crystal, symmetry, theory, remark, result
Y4Au4SiGe3, Cm, GGA-PBEsol, -, conventional cell volume (24 atoms) 482.9 Å³
CsCdBiBr6, P312, SevenNet-0 (machine-learned potential), -, cell volume V 391.8 Å³; number of formula units Z 1
B20 CoSi, P213, PET-OMAD-S (machine-learned potential), -, volume of the conventional unit cell (Z = 4) 84.29 Å³
NiRh2Te4, C2/m, r2SCAN meta-GGA, -, unit cell volume 303.5 Å³; number of formula units Z 2
LaPt2Zn3, P6/mmm, r2SCAN meta-GGA, -, unit cell volume 108.8 Å³; number of atoms in the cell 6; volume per atom 18.13 Å³
Li4AgInSi2, R-3m, PET-OMat-S (machine-learned potential), -, "unit cell volume (hexagonal axes, 24 atoms) 372.3 Å³"
NbGe, P63/mmc, SevenNet-0 (machine-learned potential), -, unit cell volume (Z = 2) 72.23 Å³
BiGa2AlN4, Fmm2, GGA-PBEsol, doubtful: it relaxed to a cell whose proportions differ from the given one's by over 8%, volume of the unit cell 417.0 Å³; number of atoms in the cell 32